Y$_{7}$InSe$_{5}$ (Cmcm, no. 63) / r2SCAN+rVV10 / average Bader volume of Y: 18.2 Å3 / average Bader volume of In: 44.6 Å3 / average Bader volume of Se: 31.3 Å3
Rb$_{8}$ZrMo$_{6}$O$_{24}$ (C2/m, no. 12) / r2SCAN / average Bader volume of Rb: 25.6 Å3 / average Bader volume of Zr: 10.3 Å3 / average Bader volume of Mo: 11.2 Å3 / average Bader volume of O: 18.0 Å3